## wolframite InTaO4 (P2/c)
TM results
unit cell volume (12 atoms): 146.5 Å³

## CaGeSi (#166)
r²SCAN results
unit cell volume (hexagonal axes, Z = 6): 416.0 Å³
volume per atom: 23.11 Å³